First-principles data

crystal, space group, system, method, remark, result
FeSb2O6, P42/mnm, -, r2SCAN+U, -, C11 256 GPa; C12 161 GPa; C13 138 GPa; C33 409 GPa; C44 95.2 GPa; C66 189 GPa
PtAu2Zn3, P4/mmm, -, HISS, -, calculated bandgap energy 0.00 eV
LuCa2SbO6, "C2/m, #12", -, mBJ, -, directionally averaged hole effective mass (harmonic mean) 2.215 m_0
AlOsSc2, "P4/mmm, #123", -, r2SCAN, -, atomic volume 17.9 A^3/atom
carbon dioxide, "Pa-3, #205", pressure: 8 GPa, HSE06+D3, -, average electron effective mass 0.93 m_0
HoTbPm2N4, "P2/m, #10", -, r2SCAN, 4f levels left out, calculated direct band gap 0.21 eV
C4H13NO6P2Zn, "P-1, #2", -, r2SCAN+rVV10, -, dE_g/dP 102 meV/GPa; calculated band gap volume deformation potential -2.02 eV; calculated V(∂Eg^dir/∂V) -1.78 eV; hydrostatic bulk modulus 19.7 GPa
Ga24In7AgO48, "P1, #1", -, HSE06, -, E_form -1.80 eV/atom
IrTi on amorphous HfSiO4, -, -, r2SCAN with HSE06 band edges, a learned potential made the glass; doubtful, ΦBp 4.633 eV
C10H14F3NO3S, "P21, #4", -, r2SCAN+rVV10 shifted to the HSE06 gap, -, long-wavelength refractive index 1.60; ε_inf 2.55; index of refraction n for 589 nm light 1.62; Δn (long-wavelength limit) 0.111; 589 nm birefringence 0.124; V-number 45
monoclinic V2O5 (001) with a tetragonal TaTe4 (100) overlayer, -, -, r2SCAN+rVV10 with HSE06 band edges, this method failed a lab check: a barrier's change between two metals on one substrate, ΦBn 0.38 eV; ΦBp 2.45 eV
1L PtSe2/Pb (111) interface, -, -, r2SCAN+rVV10, -, work per unit area to rigidly separate the interface 0.507 J/m^2; out-of-plane spacing between the 2D layer and the electrode 3.062 Å; contact work function 3.907 eV
amorphous As2Se3, -, -, r2SCAN+rVV10, a learned potential made the glass; its conductivities tend to be high, Cahill-Watson-Pohl minimum thermal conductivity at room temperature 0.26 W/mK; high-T Cahill-Watson-Pohl minimum thermal conductivity 0.26 W/mK; P-wave velocity VP 2.18 km s⁻¹; S-wave velocity 1.14 km s⁻¹
Mo2Si, I4/mcm, -, LDA, -, atomic volume 14.0 A^3/atom
GaS/ZnPS3 van der Waals heterostructure, -, -, r2SCAN+rVV10, -, interlayer binding energy per unit area 13.3 meV/Å²; d_interlayer 3.51 Å; interfacial dipole step ΔV -0.0158 eV
PaHfSe4, C2/m, -, r2SCAN+rVV10, -, magnetic moment per atom 0.00 Bohr magnetons per atom
FeMn2O4, "C2/m, #12", -, HSE06, -, calculated bandgap energy 0.00 eV
LiNbO3-type zinc metagermanate, "R3c, #161", "temperature: 300, bands: hse06, carriers: electrons, doping: 19", "strained cells' levels (r2SCAN, without spin-orbit coupling)", -, deformation potential constant E1 for electrons 11.7 eV
PuPaS3, "Pnma, #62", -, r2SCAN, -, partial DOS of Pa 6d states at EF per eV and Pa atom 0.13; partial DOS of Pa 5f states at EF per eV and Pa atom 0.79; partial DOS of Pu 6d states at EF per eV and Pu atom 0.13; partial DOS of Pu 5f states at EF per eV and Pu atom 0.95; partial DOS of S 3p states at EF per eV and S atom 0.030
D03 triiron silicide, -, -, r2SCAN, -, average linear thermal expansion coefficient at 1000 K 18.8 ppm/°C
Rh2TeO6, "P42/mnm, #136", holes, HSE06 with spin–orbit coupling, -, 600 K Seebeck coefficient when doped to 1e+18 carriers per cubic centimeter 792 μV K⁻¹; 600 K Seebeck coefficient when doped to 1e+19 carriers per cubic centimeter 594 μV K⁻¹; 600 K Seebeck coefficient when doped to 1e+20 carriers per cubic centimeter 396 μV K⁻¹; 600 K Seebeck coefficient when doped to 1e+21 carriers per cubic centimeter 199 μV K⁻¹
ZrCuKS3, "Cmcm, #63", -, DD-r2SCANH with spin-orbit coupling, -, "DD-r²SCANH direct–fundamental gap difference Eg,dir − Eg 0.03 eV"
Zn3Co2Si, "Fd-3m, #227", -, r2SCAN, "metallic, and in good metals electrons carry most of the heat", bulk-to-shear modulus ratio 1.81; longitudinal wave velocity 5.89 km s⁻¹; vt 3.32 km s⁻¹; average sound velocity 3.70 km s⁻¹; Debye temperature 478 K; minimum lattice thermal conductivity κ_min 1.3 W/mK
AsSeCl, "C2/m, #12", pressure: 2 GPa, LDA, -, wavenumber of the lowest-lying optical phonon at the Brillouin zone centre (negative if imaginary) 73.89 cm^-1